Simulation summary

crystal  space group  case  functional  formation energy [eV/atom]  lab value
Ni2Al2O5  C2/m  -  DFT (r2SCAN)  -2.3  -
tetragonal H$_{4}$Li$_{2}$Pd  I4/mmm  -  DFT (PBE)  -0.3  -
Sr2FeRuO6  C2/m  -  DFT (r2SCAN)  -2.2  -
monoclinic CuLuTe$_{2}$  P2/m  -  r2SCAN+rVV10  -1.0  -
cubic AuBiTi$_{6}$  Pm-3  -  DFT (r2SCAN)  -0.3  -
tetragonal F$_{4}$FeMn  I4$_{1}$md  -  r2SCAN+U+rVV10  -2.7  -
cubic MnRhTe  F-43m  -  DFT (r2SCAN)  -0.5  -
KTmPb2  P4/mmm  no spin  DFT (r2SCAN)  -0.4  -
tetragonal Li$_{2}$PbRh  P4/nmm  -  DFT (r2SCAN)  -0.3  -
Ga3Si5P2  R-3m  -  DFT (r2SCAN)  -0.2  -
half-Heusler TaFeSb  F-43m  -  DFT (LDA)  -0.4  -
tetragonal RuSe$_{2}$  P4$_{2}$/mnm  -  DFT (PBE)  -0.1  RuSe2 (pyrite type, Pa-3): formation enthalpy = -161.5 kJ/mol (298 K)
trigonal AsHfI  P3m1  -  PBE+D3(BJ)  -0.8  -
Zr2CuIn8  P4/mmm  no spin  DFT (r2SCAN)  -0.2  -
monoclinic NiO$_{3}$Rb$_{4}$  Cc  -  DFT (r2SCAN)  -1.2  -
hexagonal Ga$_{2}$Ti  P6/mmm  -  DFT (PBEsol)  -0.3  -
kalsilite (AlKO$_{4}$Si)  P6$_{3}$  -  DFT (r2SCAN)  -3.0  formation enthalpy = -2114.5 kJ/mol (kalsilite, 298 K)
NaLiMnO3  C2/m  -  r2SCAN+U  -2.1  -
RbNaTiO3  C2/c  -  DFT (r2SCAN)  -2.7  -
hexagonal CsLiO$_{4}$W  P6$_{3}$  -  DFT (r2SCAN)  -2.4  -
zinc blende HgO  -  -  optB86b-vdW  -0.2  HgO (montroydite, Pnma): formation enthalpy = -0.4707 eV/atom (red form)
orthorhombic Cs$_{2}$PbSe$_{3}$  Cmce  -  DFT (r2SCAN)  -0.9  -
hexagonal RaSn$_{5}$  P6/mmm  -  DFT (r2SCAN)  -0.2  -
CaMgZnN2  P-3m1  -  DFT (r2SCAN)  -0.8  -